{"compound": "zinc-blende ZnSe", "space_group": "F-43m", "system": "interstitial Se", "method": "r2SCAN with HSE06 band edges", "zero-phonon energy for electron capture at a centre of charge +1 [eV]": 1.93, "relaxation energy for electron capture in charge state +1 [eV]": 0.24, "⟨ħω⟩ (e⁻ capture, initial q = +1) [meV]": 25, "lower limit on the Huang–Rhys factor for electron capture by a center of charge +1": 9.7, "classical electron capture barrier ΔEb (initial charge +1) [eV]": 2.96, "peak emission energy Eem for electron capture at charge +1 (if radiative) [eV]": 1.69}
{"compound": "MgHgO2", "space_group": "R-3m", "system": "interstitial O", "method": "r2SCAN with HSE06 band edges", "zero-phonon energy for electron capture at a centre of charge +1 [eV]": 2.42, "relaxation energy for electron capture in charge state +1 [eV]": 0.59, "peak emission energy Eem for electron capture at charge +1 (if radiative) [eV]": 1.83, "free-to-bound emission linewidth at 300 K (electron capture in charge state +1) [eV]": 0.53}
{"compound": "monoclinic RuAsSe", "space_group": "No. 4", "system": "V_Ru defect, site 2a at 0.22 0.5 0.96", "method": "r2SCAN with HSE06 band edges", "remark": "further charges may be stable", "zero-phonon energy for electron capture at a centre of charge 0 [eV]": 0.86, "relaxation energy for electron capture in charge state 0 [eV]": 0.11, "⟨ħω⟩ (e⁻ capture, initial q = 0) [meV]": 22, "lower limit on the Huang–Rhys factor for electron capture by a center of charge 0": 4.8, "classical electron capture barrier ΔEb (initial charge 0) [eV]": 1.35, "peak emission energy Eem for electron capture at charge 0 (if radiative) [eV]": 0.76}
{"compound": "orthorhombic HgCd2Te2Se", "space_group": "No. 36", "system": "Cr_Cd defect", "method": "r2SCAN+rVV10 with HSE06 band edges", "zero-phonon energy for electron capture at a centre of charge +1 [eV]": 0.61, "relaxation energy for electron capture in charge state +1 [eV]": 0.18, "⟨ħω⟩ (e⁻ capture, initial q = +1) [meV]": 17, "lower limit on the Huang–Rhys factor for electron capture by a center of charge +1": 10.5, "classical electron capture barrier ΔEb (initial charge +1) [eV]": 0.26, "peak emission energy Eem for electron capture at charge +1 (if radiative) [eV]": 0.43}
{"compound": "orthorhombic Ca2BiO2(AsO4)", "space_group": "No. 36", "system": "Ca_Bi defect", "method": "r2SCAN with HSE06 band edges", "zero-phonon energy for electron capture at a centre of charge 0 [eV]": 3.26, "relaxation energy for electron capture in charge state 0 [eV]": 1.42, "⟨ħω⟩ (e⁻ capture, initial q = 0) [meV]": 48, "lower limit on the Huang–Rhys factor for electron capture by a center of charge 0": 29.3, "classical electron capture barrier ΔEb (initial charge 0) [eV]": 0.60, "peak emission energy Eem for electron capture at charge 0 (if radiative) [eV]": 1.84}
{"compound": "B-type Sc2O3", "system": "Mn_Sc defect, site 4i at 0.47 0 0.18", "method": "r2SCAN with HSE06 band edges", "remark": "further charges may be stable", "zero-phonon energy for electron capture at a centre of charge +1 [eV]": 2.70, "relaxation energy for electron capture in charge state +1 [eV]": 1.30, "⟨ħω⟩ (e⁻ capture, initial q = +1) [meV]": 66, "lower limit on the Huang–Rhys factor for electron capture by a center of charge +1": 19.6, "classical electron capture barrier ΔEb (initial charge +1) [eV]": 0.38, "peak emission energy Eem for electron capture at charge +1 (if radiative) [eV]": 1.41}
{"compound": "monoclinic Mg2ZnS3", "space_group": "No. 9", "system": "F_S defect, site 4a at 0.38 0.24 0.62", "method": "r2SCAN with HSE06 band edges", "zero-phonon transition energy for hole capture by the q = 0 defect [eV]": 3.27, "relaxation energy for hole capture in charge state 0 [eV]": 1.19, "average phonon energy for hole capture in charge state 0 [meV]": 28, "HR factor S, lower limit (h⁺ capture, charge state 0)": 43.3, "classical activation barrier to radiationless hole capture at a centre of charge 0 [eV]": 0.90, "emission peak energy for radiative hole capture in charge state 0 [eV]": 2.08}
{"compound": "brannerite-type ZnV2O6", "system": "Vac_O defect, site 4i at 0.31 0 0.43", "method": "r2SCAN with HSE06 band edges", "remark": "further charges may be stable", "zero-phonon transition energy for hole capture by the q = +1 defect [eV]": 2.21, "relaxation energy for hole capture in charge state +1 [eV]": 0.51, "average phonon energy for hole capture in charge state +1 [meV]": 90, "HR factor S, lower limit (h⁺ capture, charge state +1)": 5.6, "classical activation barrier to radiationless hole capture at a centre of charge +1 [eV]": 1.43, "emission peak energy for radiative hole capture in charge state +1 [eV]": 1.71}
{"compound": "orthorhombic LiBeN2H5F4", "space_group": "No. 33", "system": "Cl_F defect, site 4a at 0.2 0.89 0.8", "method": "r2SCAN with HSE06 band edges", "zero-phonon energy for electron capture at a centre of charge +1 [eV]": 5.27, "relaxation energy for electron capture in charge state +1 [eV]": 2.85, "⟨ħω⟩ (e⁻ capture, initial q = +1) [meV]": 99, "classical electron capture barrier ΔEb (initial charge +1) [eV]": 0.51, "peak emission energy Eem for electron capture at charge +1 (if radiative) [eV]": 2.42, "free-to-bound emission linewidth at 300 K (electron capture in charge state +1) [eV]": 1.28}
{"compound": "monoclinic Sr2V2O7", "space_group": "No. 12", "system": "Ni_V defect", "method": "r2SCAN with HSE06 band edges", "zero-phonon energy for electron capture at a centre of charge 0 [eV]": 2.67, "relaxation energy for electron capture in charge state 0 [eV]": 0.69, "⟨ħω⟩ (e⁻ capture, initial q = 0) [meV]": 72, "lower limit on the Huang–Rhys factor for electron capture by a center of charge 0": 9.6, "classical electron capture barrier ΔEb (initial charge 0) [eV]": 1.42, "peak emission energy Eem for electron capture at charge 0 (if radiative) [eV]": 1.98}
{"compound": "luzonite Ga3AlAs4", "space_group": "P-43m", "system": "As on Al's site", "method": "HSE06 hybrid DFT", "zero-phonon energy for electron capture at a centre of charge +2 [eV]": 0.98, "relaxation energy for electron capture in charge state +2 [eV]": 0.17, "⟨ħω⟩ (e⁻ capture, initial q = +2) [meV]": 26, "lower limit on the Huang–Rhys factor for electron capture by a center of charge +2": 6.4, "classical electron capture barrier ΔEb (initial charge +2) [eV]": 0.98, "peak emission energy Eem for electron capture at charge +2 (if radiative) [eV]": 0.81}
{"compound": "monoclinic BiSb3O9", "space_group": "No. 11", "system": "Sn_Bi defect", "method": "r2SCAN with HSE06 band edges", "zero-phonon transition energy for hole capture by the q = -1 defect [eV]": 2.27, "relaxation energy for hole capture in charge state -1 [eV]": 0.76, "average phonon energy for hole capture in charge state -1 [meV]": 58, "HR factor S, lower limit (h⁺ capture, charge state -1)": 13.2, "classical activation barrier to radiationless hole capture at a centre of charge -1 [eV]": 0.74, "emission peak energy for radiative hole capture in charge state -1 [eV]": 1.50}
{"compound": "KHfS2F", "space_group": "P21/m", "system": "Hf vacancy", "method": "r2SCAN with HSE06 band edges", "zero-phonon transition energy for hole capture by the q = -4 defect [eV]": 1.86, "relaxation energy for hole capture in charge state -4 [eV]": 0.41, "average phonon energy for hole capture in charge state -4 [meV]": 31, "HR factor S, lower limit (h⁺ capture, charge state -4)": 13.2, "classical activation barrier to radiationless hole capture at a centre of charge -4 [eV]": 1.30, "emission peak energy for radiative hole capture in charge state -4 [eV]": 1.46}
{"compound": "CaTi2O5", "space_group": "Pbam", "system": "Li on Ca's site", "method": "r2SCAN with HSE06 band edges", "remark": "further charges may be stable", "zero-phonon energy for electron capture at a centre of charge 0 [eV]": 3.20, "relaxation energy for electron capture in charge state 0 [eV]": 1.58, "⟨ħω⟩ (e⁻ capture, initial q = 0) [meV]": 64, "lower limit on the Huang–Rhys factor for electron capture by a center of charge 0": 24.8, "classical electron capture barrier ΔEb (initial charge 0) [eV]": 0.41, "peak emission energy Eem for electron capture at charge 0 (if radiative) [eV]": 1.62}
{"compound": "cubic ordered GaSb0.125As0.875", "space_group": "No. 216", "system": "As_Ga defect, site 16e at 0.13 0.13 0.13", "method": "r2SCAN with HSE06 band edges", "remark": "further charges may be stable", "zero-phonon transition energy for hole capture by the q = 0 defect [eV]": 0.56, "relaxation energy for hole capture in charge state 0 [eV]": 0.12, "average phonon energy for hole capture in charge state 0 [meV]": 23, "HR factor S, lower limit (h⁺ capture, charge state 0)": 5.4, "classical activation barrier to radiationless hole capture at a centre of charge 0 [eV]": 0.39, "emission peak energy for radiative hole capture in charge state 0 [eV]": 0.44}
{"compound": "3C-SiC", "space_group": "F-43m", "system": "Na on Si's site", "method": "DD-RSH-CAM", "remark": "further charges may be stable", "zero-phonon transition energy for hole capture by the q = -1 defect [eV]": 1.91, "relaxation energy for hole capture in charge state -1 [eV]": 0.35, "average phonon energy for hole capture in charge state -1 [meV]": 76, "HR factor S, lower limit (h⁺ capture, charge state -1)": 4.6, "classical activation barrier to radiationless hole capture at a centre of charge -1 [eV]": 1.75, "emission peak energy for radiative hole capture in charge state -1 [eV]": 1.56}
{"compound": "tetragonal Ba3Hf2O7", "space_group": "No. 139", "system": "Al_Hf defect", "method": "r2SCAN with HSE06 band edges", "remark": "further charges may be stable", "zero-phonon energy for electron capture at a centre of charge 0 [eV]": 4.06, "relaxation energy for electron capture in charge state 0 [eV]": 0.99, "⟨ħω⟩ (e⁻ capture, initial q = 0) [meV]": 52, "lower limit on the Huang–Rhys factor for electron capture by a center of charge 0": 19.2, "classical electron capture barrier ΔEb (initial charge 0) [eV]": 2.37, "peak emission energy Eem for electron capture at charge 0 (if radiative) [eV]": 3.07}
{"compound": "rhombohedral Al3O3N", "space_group": "No. 166", "system": "N_O defect", "method": "r2SCAN with HSE06 band edges", "zero-phonon energy for electron capture at a centre of charge 0 [eV]": 4.09, "⟨ħω⟩ (e⁻ capture, initial q = 0) [meV]": 80, "peak emission energy Eem for electron capture at charge 0 (if radiative) [eV]": 3.11}
{"compound": "scheelite-type LuVO4", "system": "interstitial vanadium", "method": "r2SCAN with HSE06 band edges", "zero-phonon transition energy for hole capture by the q = +2 defect [eV]": 2.11, "relaxation energy for hole capture in charge state +2 [eV]": 0.61, "average phonon energy for hole capture in charge state +2 [meV]": 64, "HR factor S, lower limit (h⁺ capture, charge state +2)": 9.6, "classical activation barrier to radiationless hole capture at a centre of charge +2 [eV]": 0.91, "emission peak energy for radiative hole capture in charge state +2 [eV]": 1.50}
{"compound": "monoclinic Sr2Zr3O8", "space_group": "No. 12", "system": "V_Sr defect", "method": "r2SCAN with HSE06 band edges", "zero-phonon energy for electron capture at a centre of charge -1 [eV]": 3.97, "relaxation energy for electron capture in charge state -1 [eV]": 1.51, "⟨ħω⟩ (e⁻ capture, initial q = -1) [meV]": 54, "lower limit on the Huang–Rhys factor for electron capture by a center of charge -1": 28.1, "classical electron capture barrier ΔEb (initial charge -1) [eV]": 1.00, "peak emission energy Eem for electron capture at charge -1 (if radiative) [eV]": 2.46}
{"compound": "triclinic Rb2In2(Te4O10)(TeO3)2", "space_group": "No. 2", "system": "H_i defect", "method": "r2SCAN with HSE06 band edges", "zero-phonon transition energy for hole capture by the q = 0 defect [eV]": 2.84, "relaxation energy for hole capture in charge state 0 [eV]": 1.53, "average phonon energy for hole capture in charge state 0 [meV]": 42, "HR factor S, lower limit (h⁺ capture, charge state 0)": 36.3, "classical activation barrier to radiationless hole capture at a centre of charge 0 [eV]": 0.28, "emission peak energy for radiative hole capture in charge state 0 [eV]": 1.31}
{"compound": "triclinic La3Mo4O16F", "space_group": "No. 2", "system": "S_F defect", "method": "r2SCAN with HSE06 band edges", "remark": "further charges may be stable", "zero-phonon transition energy for hole capture by the q = -1 defect [eV]": 2.89, "relaxation energy for hole capture in charge state -1 [eV]": 0.88, "average phonon energy for hole capture in charge state -1 [meV]": 51, "HR factor S, lower limit (h⁺ capture, charge state -1)": 17.3, "emission peak energy for radiative hole capture in charge state -1 [eV]": 2.01}
{"compound": "rhombohedral Sc3GaO6", "space_group": "No. 148", "system": "N_O defect, site 18f at 0.03 0.21 0.4", "method": "r2SCAN with HSE06 band edges", "zero-phonon energy for electron capture at a centre of charge 0 [eV]": 4.03}
{"compound": "Sr2ZnMoO6", "space_group": "I4/m", "system": "interstitial H", "method": "r2SCAN with HSE06 band edges", "remark": "further charges may be stable", "zero-phonon transition energy for hole capture by the q = 0 defect [eV]": 3.05, "relaxation energy for hole capture in charge state 0 [eV]": 0.81, "average phonon energy for hole capture in charge state 0 [meV]": 74, "HR factor S, lower limit (h⁺ capture, charge state 0)": 11.0, "classical activation barrier to radiationless hole capture at a centre of charge 0 [eV]": 1.54, "emission peak energy for radiative hole capture in charge state 0 [eV]": 2.24}
{"compound": "triclinic ordered Hf0.5Ti0.5O2", "space_group": "No. 2", "system": "Nb_Ti defect", "method": "r2SCAN with HSE06 band edges", "zero-phonon transition energy for hole capture by the q = 0 defect [eV]": 3.91, "relaxation energy for hole capture in charge state 0 [eV]": 0.72, "average phonon energy for hole capture in charge state 0 [meV]": 84, "HR factor S, lower limit (h⁺ capture, charge state 0)": 8.6, "classical activation barrier to radiationless hole capture at a centre of charge 0 [eV]": 3.53, "emission peak energy for radiative hole capture in charge state 0 [eV]": 3.19}
{"compound": "orthorhombic perovskite CaZrO3", "system": "Zr_Ca defect", "method": "r2SCAN with HSE06 band edges", "remark": "further charges may be stable", "zero-phonon transition energy for hole capture by the q = +1 defect [eV]": 4.92, "relaxation energy for hole capture in charge state +1 [eV]": 1.04, "average phonon energy for hole capture in charge state +1 [meV]": 61, "HR factor S, lower limit (h⁺ capture, charge state +1)": 17.0, "classical activation barrier to radiationless hole capture at a centre of charge +1 [eV]": 3.64, "emission peak energy for radiative hole capture in charge state +1 [eV]": 3.88}
{"compound": "tetragonal CsRb2CdH5", "space_group": "No. 140", "system": "Rb_Cs defect", "method": "r2SCAN with HSE06 band edges", "zero-phonon energy for electron capture at a centre of charge +2 [eV]": 2.44, "relaxation energy for electron capture in charge state +2 [eV]": 0.85, "⟨ħω⟩ (e⁻ capture, initial q = +2) [meV]": 118, "classical electron capture barrier ΔEb (initial charge +2) [eV]": 0.75, "peak emission energy Eem for electron capture at charge +2 (if radiative) [eV]": 1.59, "free-to-bound emission linewidth at 300 K (electron capture in charge state +2) [eV]": 0.75}
{"compound": "β-K2CO3", "system": "Li_i defect", "method": "r2SCAN with HSE06 band edges", "remark": "further charges may be stable", "zero-phonon transition energy for hole capture by the q = 0 defect [eV]": 4.98, "relaxation energy for hole capture in charge state 0 [eV]": 3.08, "emission peak energy for radiative hole capture in charge state 0 [eV]": 1.90, "photoluminescence linewidth at 300 K for recombination of a valence-band hole with the defect in charge state 0 [eV]": 1.24}
{"compound": "monoclinic ordered WSe0.5S1.5", "space_group": "No. 6", "system": "V_W defect, site 1b at 0.49 0.5 1.0", "method": "r2SCAN+rVV10 with HSE06 band edges", "remark": "further charges may be stable", "zero-phonon transition energy for hole capture by the q = -2 defect [eV]": 0.82, "relaxation energy for hole capture in charge state -2 [eV]": 0.07, "emission peak energy for radiative hole capture in charge state -2 [eV]": 0.76, "photoluminescence linewidth at 300 K for recombination of a valence-band hole with the defect in charge state -2 [eV]": 0.14}
{"compound": "beta-Bi2Ti4O11", "system": "V_Ti defect, site 4i at 0.12 0 0.53", "method": "r2SCAN with HSE06 band edges", "remark": "By its imaginary polar vibration the perfect crystal would distort at 0 K, and these numbers are for the undistorted form", "zero-phonon energy for electron capture at a centre of charge 0 [eV]": 2.30, "relaxation energy for electron capture in charge state 0 [eV]": 1.35, "⟨ħω⟩ (e⁻ capture, initial q = 0) [meV]": 90, "classical electron capture barrier ΔEb (initial charge 0) [eV]": 0.17, "peak emission energy Eem for electron capture at charge 0 (if radiative) [eV]": 0.95, "free-to-bound emission linewidth at 300 K (electron capture in charge state 0) [eV]": 0.85}
{"compound": "MgCN2", "space_group": "P63/mmc", "system": "S on N's site", "method": "r2SCAN with HSE06 band edges", "zero-phonon transition energy for hole capture by the q = 0 defect [eV]": 2.70, "relaxation energy for hole capture in charge state 0 [eV]": 1.91, "average phonon energy for hole capture in charge state 0 [meV]": 79, "classical activation barrier to radiationless hole capture at a centre of charge 0 [eV]": 0.08}
{"compound": "monoclinic ordered Mg0.5Cd0.5Te", "space_group": "No. 8", "system": "Te_Cd defect, site 2a at 0.75 0 0.25", "method": "r2SCAN+rVV10 with HSE06 band edges", "zero-phonon transition energy for hole capture by the q = -1 defect [eV]": 1.59, "relaxation energy for hole capture in charge state -1 [eV]": 0.85, "average phonon energy for hole capture in charge state -1 [meV]": 10, "HR factor S, lower limit (h⁺ capture, charge state -1)": 83.0, "classical activation barrier to radiationless hole capture at a centre of charge -1 [eV]": 0.16, "emission peak energy for radiative hole capture in charge state -1 [eV]": 0.75}